Crystal; Space group; Theory; Result
PbSi3; P3m1; vdW-DF-C09; "unit cell volume (Z = 1) 99.07 Å³; volume per atom 24.77 Å³"
ordered InSe₀.₅S₀.₅; P6₃mc; LDA; "unit cell volume 210.5 Å³; number of atoms in the cell 8"